First-principles data

[r2SCAN] Li3Mg2SbO6 (C2/m): distance to the next valence band = 0.05 eV
[r2SCAN] Rb2TiSi3O9 (P6_3/m, #176): distance to the next valence band = 0.00 eV
[r2SCAN] SrAl4O7 (C2/c, #15): distance to the next valence band = 0.67 eV
[r2SCAN] Sr2Al2SiO7 (P21): distance to the next valence band = 0.00 eV
[r2SCAN+rVV10] Na2PtBr4 (I4/mmm, #139): distance to the next valence band = 0.00 eV
[r2SCAN] Pb2As3O6Br (P21/m): distance to the next valence band = 0.12 eV
[r2SCAN+rVV10] CsTl2Zn2Cl7 (R32, #155): distance to the next valence band = 0.00 eV
[r2SCAN+rVV10] Rb3HClF (P2_1/m, #11): distance to the next valence band = 0.00 eV
[r2SCAN+rVV10] Cs2BaCdCl6 (Fm-3m, #225): distance to the next valence band = 0.00 eV
[r2SCAN] KPr(SO4)2 (P-1, #2): distance to the next valence band = 0.03 eV
[r2SCAN+rVV10] Cs2HI (R-3m, #166): distance to the next valence band = 0.92 eV
[r2SCAN+rVV10] BeCdSn2As4 (I-42m, #121): distance to the next valence band = 0.00 eV
[r2SCAN+rVV10] C19H13BrOS (P-1, #2): distance to the next valence band = 0.09 eV
[r2SCAN] ZrAl2B28 (P1, #1): distance to the next valence band = 0.44 eV
[r2SCAN+rVV10] Nb2S9 (P-1, #2): distance to the next valence band = 0.17 eV
[r2SCAN] Pb4RhSb3O13 (R3m): distance to the next valence band = 0.00 eV
[r2SCAN+rVV10] SrSn3Te4 (Cmmm, #65): distance to the next valence band = 1.44 eV
[r2SCAN+rVV10] SrLaGaS4 (P2_1/m, #11): distance to the next valence band = 0.29 eV
[r2SCAN] Bi3ScO6 (P2_1/c, #14): distance to the next valence band = 0.00 eV
[r2SCAN] Ba2CuReO6 (R-3m, #166): distance to the next valence band = 0.00 eV
[r2SCAN] K3LiPb3O8 (R-3m, #166): distance to the next valence band = 0.00 eV
[r2SCAN] Sr2MoO5 (P1): distance to the next valence band = 0.00 eV
[r2SCAN+rVV10] C28H24O4S4 (P-1, #2): distance to the next valence band = 0.05 eV
[r2SCAN] KTlCO3 (C2/c, #15): distance to the next valence band = 0.00 eV
[r2SCAN] PdB2O4 (I-42d, #122): distance to the next valence band = 0.07 eV
[r2SCAN+rVV10] K3BAs2 (C2/c, #15): distance to the next valence band = 0.01 eV
[r2SCAN] KAuO2 (Pmmm, #47): distance to the next valence band = 1.51 eV
[r2SCAN+rVV10] SnCO3 (Pnma): distance to the next valence band = 0.00 eV
[r2SCAN+rVV10] H2O (C2221): distance to the next valence band = 0.25 eV
[r2SCAN+rVV10] LaBiOSe2 (P4/nmm, #129): distance to the next valence band = 0.00 eV
[r2SCAN+rVV10] C11H6AgNO4 (P-1): distance to the next valence band = 0.00 eV
[r2SCAN] Au2Al2SeS3 (C2): distance to the next valence band = 0.68 eV